crystal  space group  case  functional  remark  result
SrSn2O3  Pcca  -  r²SCAN+rVV10  -  electron effective mass m* (in-plane) 0.74 mₑ; electron density-of-states effective mass 1.7 mₑ; 300 K effective density of conduction-band states NC 5.7e+19 cm^-3; energy offset of the second conduction band from the first 0.00 eV; mh 2.9 mₑ; intralayer hole effective mass 3.7 mₑ
scheelite-type LuVO4  I41/a  Cl on O's site, in the growth that favours it most  r²SCAN with HSE06 band edges  further charges may be stable  formation energy at the VBM for charge state 0 1.89 eV
Ca3Mn2O6  I4/mmm  -  r²SCAN+U  -  rate of change of the band gap with pressure -7.3 meV/GPa; theoretical volumetric deformation potential of the energy gap 0.97 eV; theoretical volume deformation potential of the minimum direct band gap 0.97 eV; logarithmic volume derivative of the magnetic moment 0.27; bulk modulus under hydrostatic loading 134 GPa
ordered Cd0.25Hg0.5Mg0.25S0.25Se0.75  Pm  -  r²SCAN  -  ΔHf -0.69 eV atom⁻¹